First-principles data

Within r²SCAN, monoclinic NbLi2O3 (C2/m, no. 12) is found to have a C_V,m at 50 K of 9.6 J/(mol K), a C_V,m at 100 K of 38.4 J/(mol K), a C_V,m at 200 K of 88.8 J/(mol K), a C_V,m at 298 K of 114.6 J/(mol K), a C_V,m at 600 K of 139.2 J/(mol K) and a C_V,m at 1000 K of 145.8 J/(mol K).
Within r²SCAN, orthorhombic Al3Fe3Mn2 (Immm, no. 71) is found to have a phonon entropy S_ph(50 K) of 8.8 J/(mol K), a phonon entropy S_ph(100 K) of 45.6 J/(mol K), a phonon entropy S_ph(200 K) of 133.6 J/(mol K), a phonon entropy S_ph(298 K) of 200.8 J/(mol K), a phonon entropy S_ph(600 K) of 332.0 J/(mol K) and a phonon entropy S_ph(1000 K) of 432.0 J/(mol K).
Within r²SCAN, cubic Zr6NiCl15 (Im-3m, no. 229) is found to have an energy above the convex hull of 0.0 meV/atom, a cohesive energy of 4.61 eV atom⁻¹, a DOS at E_F of 0.42 per eV per atom, a bare Sommerfeld coefficient of 21.8 mJ/(mol K²) and a calculated density of 3.49 g/cm^3.
amorphous Zr0.53Al0.36Ta0.11O1.88 was studied in r2SCAN+rVV10 (remark: a learned potential made the glass), where its vibrational entropy S_vib at room temperature equals 2.04 k_B per atom and its phonon zero-point energy equals 75.9 meV/atom.
LaPd6Cu6 (Immm) was studied in r²SCAN, where its energy above the convex hull equals 0.0 meV/atom, its cohesive energy equals 4.33 eV atom⁻¹, its DOS at E_F equals 0.30 per eV per atom, its bare Sommerfeld coefficient equals 9.1 mJ/(mol K²) and its calculated density equals 10.14 g/cm^3.
Within r²SCAN, orthorhombic Rh2CaB2 (Fddd, no. 70) is found to have a C_V,m at 50 K of 17.5 J/(mol K), a C_V,m at 100 K of 49.0 J/(mol K), a C_V,m at 200 K of 84.0 J/(mol K), a C_V,m at 298 K of 100.5 J/(mol K), a C_V,m at 600 K of 117.5 J/(mol K) and a C_V,m at 1000 K of 122.0 J/(mol K).
rhombohedral Al2Ti2N (R-3m, no. 166) was studied in PBEsol+DMFT, where its electronic specific-heat coefficient γ equals 6.985 mJ/(mol K²).
Within r²SCAN, monoclinic trisodium antimonate (Na3SbO4) (P2/c, no. 13) is found to have a C_V,m at 50 K of 21.6 J/(mol K), a C_V,m at 100 K of 65.6 J/(mol K), a C_V,m at 200 K of 128.8 J/(mol K), a C_V,m at 298 K of 159.2 J/(mol K), a C_V,m at 600 K of 188.0 J/(mol K) and a C_V,m at 1000 K of 195.2 J/(mol K).
monoclinic Pu3Pa2ThP6 (C2/m, no. 12) was studied in r²SCAN, where its energy above the convex hull equals 9 meV/atom, its cohesive energy equals 5.62 eV atom⁻¹, its DOS at E_F equals 0.58 per eV per atom, its bare Sommerfeld coefficient equals 16.3 mJ/(mol K²), its calculated density equals 9.59 g/cm^3 and its spin-orbit-corrected formation energy per atom equals -1.576 eV atom⁻¹.
Within r²SCAN, K2HgCl4·H2O (Pbam) is found to have a phonon entropy S_ph(50 K) of 61 J/(mol K), a phonon entropy S_ph(100 K) of 146 J/(mol K), a phonon entropy S_ph(200 K) of 267 J/(mol K), a phonon entropy S_ph(298 K) of 347 J/(mol K), a phonon entropy S_ph(600 K) of 497 J/(mol K) and a phonon entropy S_ph(1000 K) of 612 J/(mol K).
Within r2SCAN+rVV10, B1 sodium iodide (NaI) is found to have a phonon entropy S_ph(50 K) of 19.2 J/(mol K), a phonon entropy S_ph(100 K) of 44.0 J/(mol K), a phonon entropy S_ph(200 K) of 75.4 J/(mol K), a phonon entropy S_ph(298 K) of 94.6 J/(mol K), a phonon entropy S_ph(600 K) of 129.0 J/(mol K) and a phonon entropy S_ph(1000 K) of 154.4 J/(mol K). In the lab, NaI (Fm-3m) shows a standard entropy of 98.5 J/(mol K) (298 K).
Within r²SCAN, tetragonal Zn2Pd2Ca (I4/mmm, no. 139) is found to have an energy above the convex hull of 62 meV/atom, a cohesive energy of 3.22 eV atom⁻¹, a DOS at E_F of 0.40 per eV per atom, a bare Sommerfeld coefficient of 4.70 mJ/(mol K²) and a calculated density of 6.96 g/cm^3.
Cu5Sn4 with Ni on 6 of 15 Cu sites and In on 2 of 12 Sn sites was studied in r²SCAN, where its relative volume of formation equals -8.69 %, its formation energy relative to the pure elements equals -0.150 eV/atom and its energy above the convex hull of competing phases equals -0.0044 eV/atom.
Within r2SCAN+rVV10, monoclinic Ga2Tl2Te3 (C2/m, no. 12) is found to have an energy above the convex hull of 15 meV/atom, a cohesive energy of 2.98 eV atom⁻¹, a DOS at E_F of 0.014 per eV per atom, a bare Sommerfeld coefficient of 0.21 mJ/(mol K²), a calculated density of 6.80 g/cm^3 and a spin-orbit-corrected formation energy per atom of -0.333 eV atom⁻¹.
tetragonal Ni2BaP4 (I4/mmm, no. 139) was studied in PBEsol+DMFT, where its electronic specific-heat coefficient γ equals 7.329 mJ/(mol K²).
tetragonal GaZr (I41/amd, no. 141) was studied in r²SCAN, where its energy above the convex hull equals 0.0 meV/atom, its cohesive energy equals 4.99 eV atom⁻¹, its DOS at E_F equals 0.47 per eV per atom, its bare Sommerfeld coefficient equals 2.22 mJ/(mol K²) and its calculated density equals 6.96 g/cm^3.
Within r²SCAN, tetragonal Co3MgSc4 (P4/mmm, no. 123) is found to have an energy above the convex hull of 1 meV/atom, a cohesive energy of 4.27 eV atom⁻¹, a DOS at E_F of 0.33 per eV per atom, a bare Sommerfeld coefficient of 6.24 mJ/(mol K²) and a calculated density of 4.48 g/cm^3.
Within r²SCAN, tetragonal zirconium diantimonide (ZrSb2) (I4/mcm, no. 140) is found to have an energy above the convex hull of 32 meV/atom, a cohesive energy of 4.20 eV atom⁻¹, a DOS at E_F of 0.12 per eV per atom, a bare Sommerfeld coefficient of 0.87 mJ/(mol K²), a calculated density of 7.58 g/cm^3 and a spin-orbit-corrected formation energy per atom of -0.604 eV atom⁻¹.
tetragonal Al2Ir2Fe2NiTi (P-4m2, no. 115) was studied in PBEsol+DMFT (remark: not the ground state), where its electronic specific-heat coefficient γ equals 40.064 mJ/(mol K²).
Within r²SCAN, hexagonal Au3Ag (P63/mmc, no. 194) is found to have an energy above the convex hull of 10 meV/atom, a cohesive energy of 3.33 eV atom⁻¹, a DOS at E_F of 0.27 per eV per atom, a bare Sommerfeld coefficient of 2.56 mJ/(mol K²), a calculated density of 16.58 g/cm^3 and a spin-orbit-corrected formation energy per atom of -0.045 eV atom⁻¹.
Ba6P2NSe (P21/c) was studied in r2SCAN+rVV10, where its energy above the convex hull equals 76 meV/atom, its cohesive energy equals 4.02 eV atom⁻¹, its DOS at E_F equals 0.26 per eV per atom, its bare Sommerfeld coefficient equals 6.2 mJ/(mol K²) and its calculated density equals 4.77 g/cm^3.
Ir4GeSi3 (Pm) was studied in r²SCAN, where its energy above the convex hull equals 20 meV/atom, its cohesive energy equals 6.42 eV atom⁻¹, its DOS at E_F equals 0.46 per eV per atom, its bare Sommerfeld coefficient equals 8.72 mJ/(mol K²), its calculated density equals 13.22 g/cm^3 and its spin-orbit-corrected formation energy per atom equals -0.599 eV atom⁻¹.
Within r²SCAN, B2 ZnEr is found to have a C_V,m at 50 K of 26.4 J/(mol K), a C_V,m at 100 K of 41.6 J/(mol K), a C_V,m at 200 K of 47.6 J/(mol K), a C_V,m at 298 K of 48.8 J/(mol K), a C_V,m at 600 K of 49.6 J/(mol K) and a C_V,m at 1000 K of 49.8 J/(mol K).
Within r²SCAN, orthorhombic In5Ag5Ba2 (Amm2, no. 38) is found to have an energy above the convex hull of 64 meV/atom, a cohesive energy of 2.83 eV atom⁻¹, a DOS at E_F of 0.39 per eV per atom, a bare Sommerfeld coefficient of 11.0 mJ/(mol K²) and a calculated density of 7.34 g/cm^3.
Cu5SeS2 (I4/mmm) was studied in r2SCAN+rVV10, where its energy above the convex hull equals 139 meV/atom, its cohesive energy equals 3.77 eV atom⁻¹, its DOS at E_F equals 0.48 per eV per atom, its bare Sommerfeld coefficient equals 8.96 mJ/(mol K²) and its calculated density equals 6.18 g/cm^3.
Within r²SCAN, monoclinic Cu3BaSb2 (C2/m, no. 12) is found to have an energy above the convex hull of 44 meV/atom, a cohesive energy of 3.55 eV atom⁻¹, a DOS at E_F of 0.27 per eV per atom, a bare Sommerfeld coefficient of 3.84 mJ/(mol K²), a calculated density of 7.06 g/cm^3 and a spin-orbit-corrected formation energy per atom of -0.413 eV atom⁻¹.
SrVB4 (P6/mmm) was studied in PBEsol+DMFT, where its electronic specific-heat coefficient γ equals 5.910 mJ/(mol K²).
TbRuB2 (Pnma) was studied in r²SCAN, where its energy above the convex hull equals 3 meV/atom, its DOS at E_F equals 0.65 per eV per atom, its bare Sommerfeld coefficient equals 6.12 mJ/(mol K²) and its calculated density equals 9.37 g/cm^3.
tetragonal AuRuY2 (P4/mmm, no. 123) was studied in r²SCAN, where its energy above the convex hull equals 67 meV/atom, its cohesive energy equals 5.09 eV atom⁻¹, its DOS at E_F equals 0.51 per eV per atom, its bare Sommerfeld coefficient equals 4.76 mJ/(mol K²), its calculated density equals 9.31 g/cm^3 and its spin-orbit-corrected formation energy per atom equals -0.618 eV atom⁻¹.
Within r2SCAN+rVV10, rhombohedral LaCaSeS (R3m, no. 160) is found to have an energy above the convex hull of 71 meV/atom, a cohesive energy of 5.39 eV atom⁻¹, a DOS at E_F of 0.41 per eV per atom, a bare Sommerfeld coefficient of 3.88 mJ/(mol K²) and a calculated density of 4.74 g/cm^3.
monoclinic Ag2PdMg8 (C2/m, no. 12) was studied in r²SCAN, where its energy above the convex hull equals 32 meV/atom, its cohesive energy equals 2.35 eV atom⁻¹, its DOS at E_F equals 0.33 per eV per atom, its bare Sommerfeld coefficient equals 8.7 mJ/(mol K²) and its calculated density equals 3.97 g/cm^3.
hexagonal chromium monophosphide (CrP) (P63/mmc, no. 194) was studied in PBEsol+DMFT, where its electronic specific-heat coefficient γ equals 4.562 mJ/(mol K²).